the strontium iridium oxide Sr2IrO4 (space group I4/mmm) was studied in DFT-HSE06, where its computed Eg (one spin channel) equals 1.37 eV.

Ca7Mn6O23SrTi2 (space group P1) was studied in DFT-HSE06, where its computed Eg (one spin channel) equals 3.79 eV.

the lithium manganese scandium selenide Li3Mn2ScSe6 (space group C2/m) was studied in DFT-HSE06, where its computed Eg (one spin channel) equals 2.36 eV.

the copper manganese selenide CuMnSe2 (space group P-4m2) was studied in DFT-HSE06, where its computed Eg (one spin channel) equals 3.19 eV.

Within DFT-HSE06, CuV4Te8 (space group F-43m) is found to have a computed Eg (one spin channel) of 0.87 eV.

Within DFT-HSE06, the plutonium bromide PuBr2 (space group P-3m1) is found to have a computed Eg (one spin channel) of 5.12 eV.

Within DFT-HSE06, the strontium ruthenium oxide Sr16Ru15O48 (space group P-1) is found to have a computed Eg (one spin channel) of 1.43 eV.

the sodium palladium plutonium sulfide NaPdPu2S4 (space group Cmcm) was studied in DFT-HSE06, where its computed Eg (one spin channel) equals 2.18 eV.